tetragonal Mo3Nb5 (No. 123)
functional: r2SCAN+SOC
unit cell volume (8 atoms): 136.0 Å³
volume per atom: 17.00 Å³